- ZnCoCm2O6 (No. 148): r²SCAN+U effective mass of conduction electrons within the a–b plane 1.8 m0, electron m* (∥ c) 2.7 m0
- Cd2 Na2 S1 Se2 (No. 12): r²SCAN+rVV10 me* at 24° from the ab-plane normal 0.18 m0, effective mass of electrons along the crystallographic b axis 0.23 m0, me* (3° from [10−1]) 0.24 m0
- LiSr2IO6 (C2/m): r2SCAN meta-GGA effective mass of electrons along the crystallographic b axis 0.68 m0, electron effective mass m* along a direction tilted 7° from the reciprocal axis a* 0.77 m0, electron effective mass at 7° from the c axis 0.79 m0
- F6 Hg1 Li2 Zn1 (No. 146): r2SCAN meta-GGA effective mass of conduction electrons within the a–b plane 0.56 m0, electron m* (∥ c) 0.57 m0
- As1 Au1 Se1 (No. 14): r²SCAN+rVV10 effective mass of electrons along the crystallographic b axis 0.20 m0, me* (20° from [101]) 0.26 m0, me* (2° from [10−1]) 0.93 m0
- C6H6As2Cl4N2 (No. 2): r²SCAN+rVV10 me* (5° from [11−1]) 0.76 m0, conduction-band effective mass at 27° from the a axis 2.3 m0, me* (7° from [011]) 4.0 m0
- Zr5Ti7O24 (Pc): r2SCAN meta-GGA me* at 3° from the ab-plane normal 7.4 m0, conduction-band effective mass at 3° from the a axis 11 m0, effective mass of electrons along the crystallographic b axis 36 m0
- LiScMo2O8 (P-3m1): r2SCAN meta-GGA effective mass of conduction electrons within the a–b plane 1.2 m0
- Ag1 F2 O2 (No. 12): r²SCAN+rVV10 effective mass of electrons along the crystallographic b axis 1.3 m0
- Br6 Ca1 Rb4 (No. 167): r²SCAN+rVV10 effective mass of conduction electrons within the a–b plane 0.40 m0, electron m* (∥ c) 0.36 m0
- C12H16ClN5O2S (No. 2): r²SCAN+rVV10 me* (17° from [110]) 21 m0
- As2 Ba1 F8 (No. 12): r²SCAN+rVV10 effective mass of electrons along the crystallographic b axis 1.0 m0, electron effective mass at 4° from the c axis 1.9 m0, electron effective mass m* along a direction tilted 4° from the reciprocal axis a* 6.5 m0
- Ag1 Sc1 Sn1 Te3 (No. 11): r²SCAN+rVV10 electron effective mass at 7° from the c axis 0.22 m0, effective mass of electrons along the crystallographic b axis 0.62 m0, electron effective mass m* along a direction tilted 7° from the reciprocal axis a* 1.6 m0
- CaAsO2Cl (P21/m): r2SCAN meta-GGA effective mass of electrons along the crystallographic b axis 0.40 m0, me* (3° from [10−1]) 1.4 m0, me* (2° from [101]) 7.8 m0
- Mg7Si8O22F2 (Pnnm): r2SCAN meta-GGA electron effective mass me* along the a direction 0.46 m0, electron m* (∥ c) 0.49 m0, effective mass of electrons along the crystallographic b axis 0.49 m0
- Ba4YU3O12 (C2/m): r²SCAN+U me* at 12° from the ab-plane normal 3.4 m0, effective mass of electrons along the crystallographic b axis 4.0 m0, conduction-band effective mass at 12° from the a axis 19 m0
- Li2CaHfF8 (I-4): r2SCAN meta-GGA effective mass of conduction electrons within the a–b plane 35 m0
- Li4PmDy3Se8 (R-3m): r2SCAN meta-GGA effective mass of conduction electrons within the a–b plane 0.45 m0, electron m* (∥ c) 0.59 m0
- C8H8I2 (No. 14): r²SCAN+rVV10 me* (12° from [10−1]) 0.29 m0, effective mass of electrons along the crystallographic b axis 1.2 m0, effective electron mass m*e (∥ [101]) 8.2 m0
- C11H9ClO4 (No. 4): r²SCAN+rVV10 electron effective mass me* along the a direction 3.1 m0, out-of-plane (⊥ ab) electron effective mass m* 22 m0, effective mass of electrons along the crystallographic b axis 42 m0
- Ba2 P3 (No. 14): r²SCAN+rVV10 effective mass of electrons along the crystallographic b axis 1.3 m0, conduction-band effective mass at 3° from the a axis 1.6 m0, me* at 3° from the ab-plane normal 3.0 m0
- As4 Ba3 Si1 (No. 62): r²SCAN+rVV10 effective mass of electrons along the crystallographic b axis 1.3 m0, electron m* (∥ c) 1.4 m0, electron effective mass me* along the a direction 1.6 m0
- As1 Cu1 O4 Tl2 (No. 14): r2SCAN meta-GGA conduction-band effective mass at 7° from the a axis 0.47 m0, effective mass of electrons along the crystallographic b axis 0.83 m0, me* at 7° from the ab-plane normal 1.8 m0
- I2 Pb3 Se2 (No. 12): r²SCAN+rVV10 effective mass of electrons along the crystallographic b axis 0.21 m0, me* (4° from [101]) 0.35 m0, electron effective mass at 27° from the c axis 0.90 m0
- Ba1 Ir1 O6 Sc1 (No. 149): r2SCAN meta-GGA effective mass of conduction electrons within the a–b plane 20 m0, electron m* (∥ c) 12 m0
- Al1 H1 S2 (No. 6): r²SCAN+rVV10 me* at 3° from the ab-plane normal 0.71 m0, effective mass of electrons along the crystallographic b axis 0.98 m0, conduction-band effective mass at 3° from the a axis 1.9 m0
- Br8 Pb3 Rb2 (No. 12): r²SCAN+rVV10 effective mass of electrons along the crystallographic b axis 0.35 m0, electron m* (∥ c) 0.59 m0, me* (⊥ bc) 1.5 m0
- Cu2 Li2 Np1 Se4 (No. 12): r2SCAN meta-GGA effective mass of electrons along the crystallographic b axis 2.9 m0, conduction-band effective mass at 2° from the a axis 9.9 m0
- Cl24 Cu1 Ga6 Sb7 Te8 (No. 2): r²SCAN+rVV10 electron effective mass at 11° from the c axis 1.9 m0, electron effective mass at 14° from the normal to the ac plane 5.6 m0, conduction-band effective mass at 24° from the a axis 13 m0
- Ba1 H2 S2 (No. 164): r²SCAN+rVV10 effective mass of conduction electrons within the a–b plane 0.70 m0, electron m* (∥ c) 0.59 m0
- hexagonal DyMnO3 (No. 185): r²SCAN+U effective mass of conduction electrons within the a–b plane 0.69 m0, electron m* (∥ c) 11 m0
- F7 Sn1 Tl1 (No. 14): r2SCAN meta-GGA electron effective mass m* along a direction tilted 4° from the reciprocal axis a* 0.40 m0, electron effective mass at 4° from the c axis 0.43 m0, effective mass of electrons along the crystallographic b axis 0.45 m0